With r²SCAN, we obtain for NbWSi4N8 in No. 51 a volume of the conventional unit cell (28 atoms) of 297.6 Å³.
With PBEsol, we obtain for the Cu-Ag-Au-Zn compound Cu6AgAuZn4 in No. 139 a unit-cell volume of 309.5 Å³ and a number of formula units Z of 2.
With TPSS, we obtain for Al3Mo2 in Fmmm a cell volume of 314.1 Å³ and a number of atoms in the cell of 20.
Calculations on CdHgTe2 (cadmium mercury telluride) in No. 156 with PET-OMat-S (machine-learned potential) yield a unit cell volume of 146.8 Å³ and a number of formula units Z of 1.
With r2SCAN+rVV10, we obtain for LiLaPo2 in P3m1 a unit cell volume (Z = 1) of 146.5 Å³ and a volume per atom of 36.63 Å³.
Calculations on the Au-Cu-Ag-In compound Au2CuAg3In8 in No. 1 with MACE-MPA-0 (machine-learned potential) yield a unit-cell volume of 319.2 Å³ and a number of formula units Z of 1.
With r2SCAN+rVV10, we obtain for YPtTiTe5 (yttrium platinum titanium telluride) in No. 2 a cell volume of 1410 Å³ and a number of formula units Z of 6.
With r²SCAN, we obtain for HgZn3Te4 in P3m1 a unit cell volume of 241.9 Å³, a number of formula units Z of 1 and a volume per atom of 30.24 Å³.
Calculations on Zr2Ni3Al5 in Cmc21 with r²SCAN yield a cell volume V of 604.0 Å³ and a number of formula units Z of 4.
With r2SCAN+U, we obtain for MgMn3Fe8O16 (magnesium manganese iron oxide) in No. 115 a unit cell volume of 308.8 Å³ and a number of formula units Z of 1.
With r2SCAN+U, we obtain for MnCrRh2O6 in P1 a volume of the conventional unit cell of 102.9 Å³ and a number of formula units Z of 1.
With PBEsol, we obtain for ordered Sn0.25Ge0.625Si0.125 in No. 160 a cell volume (hexagonal axes) of 605.9 Å³ and a number of atoms in the cell of 24.
Calculations on rock-salt ZrN in Fm-3m with BLYP yield a cell volume V of 100.5 Å³ and a number of formula units Z of 4.
Calculations on InAl3P2As2 in No. 25 with PBEsol yield a volume of the unit cell of 182.6 Å³ and a number of atoms in the cell of 8.
With PET-OMat-S (machine-learned potential), we obtain for the Mn-Co-Ni compound MnCo2Ni in No. 119 a unit cell volume (8 atoms) of 83.55 Å³ and a volume per atom of 10.44 Å³.
Calculations on Sm2C2Te in No. 15 with r²SCAN yield a unit cell volume (20 atoms) of 430.0 Å³.
With HSE06, we obtain for ZnPb4S3Se2 in No. 139 a volume of the conventional unit cell (Z = 2) of 541.0 Å³ and a volume per atom of 27.05 Å³.
With PBE, we obtain for L12 MnPt3 a unit cell volume of 60.56 Å³ and a number of formula units Z of 1.
Calculations on HfScN2 (hafnium scandium nitride) in No. 123 with LDA yield a volume of the conventional unit cell (4 atoms) of 43.78 Å³.
Calculations on Ti2SeO in No. 189 with HSE06 yield a unit-cell volume of 161.5 Å³, a number of atoms in the cell of 12 and a volume per atom of 13.46 Å³.
Calculations on the Na-Ag-Al-Sn compound Na4AgAlSn2 in No. 12 with revPBE yield a cell volume (Z = 2) of 448.9 Å³.
With r²SCAN, we obtain for Li3Nb3TeO12 in No. 146 a unit-cell volume (hexagonal axes) of 623.6 Å³, a number of formula units Z of 3 and a volume per atom of 10.94 Å³.
Calculations on LiNbO3-type LiUO3 with r2SCAN+U yield a cell volume (hexagonal axes) of 384.3 Å³ and a number of formula units Z of 6.
With r2SCAN+U, we obtain for Co15O28 (cobalt oxide) in No. 2 a conventional cell volume of 448.9 Å³, a number of formula units Z of 1 and a volume per atom of 10.44 Å³.
Calculations on Cs3NaAu4 in Pm-3m with PBEsol+D3 yield a volume of the conventional unit cell of 280.2 Å³ and a number of formula units Z of 1.
Calculations on Bi8B27O36F9 in No. 1 with r2SCAN+rVV10 yield a cell volume V (80 atoms) of 1048 Å³.
Calculations on the Ag-In compound AgIn2 in No. 225 with LDA yield a unit cell volume of 269.8 Å³ and a number of atoms in the cell of 12.
Calculations on Ni3O4 in Fd-3m with PBEsol yield a volume of the unit cell of 514.3 Å³ and a number of atoms in the cell of 56.
Calculations on the Ba-Cu-Ga compound Ba3Cu3Ga8 in No. 71 with r²SCAN yield a volume of the conventional unit cell of 615.4 Å³, a number of formula units Z of 2 and a volume per atom of 21.98 Å³.
With AM05, we obtain for Mg2Zn3S3Te2 in R3m a volume of the unit cell (hexagonal axes) of 742.1 Å³ and a number of formula units Z of 3.
Calculations on LiPt3Hg2H (lithium platinum mercury hydride) in No. 123 with r²SCAN yield a unit cell volume (Z = 1) of 100.2 Å³ and a volume per atom of 14.32 Å³.
Calculations on La5Se7 (lanthanum selenide) in No. 12 with optB86b-vdW yield a conventional cell volume (24 atoms) of 713.8 Å³.